Calculated properties

1. Nb2Cr3Si3 (Amm2): DFT-r2SCAN formation energy per atom -0.39 eV per atom
2. PaRu2Au (P4/mmm): DFT-r2SCAN formation energy per atom -0.46 eV per atom